Q: What does r²SCAN give for La2AgSn [Fm-3m]?
A: The magnetic moment is 1.0 μB per formula unit.

Q: What does r2SCAN+rVV10 give for rhombohedral MnVTe$_{2}$ [R$\bar{3}$m, no. 166]?
A: The magnetic moment is 0.00 μB per formula unit.

Q: What does r2SCANh give for defect chalcopyrite CdGa2Te4 [I-4]?
A: The magnetic moment is 0.00 μB per formula unit.

Q: What does r2SCAN+U give for Sr2LaCoO5 [Pna21]?
A: The magnetic moment is 0.00 μB per formula unit.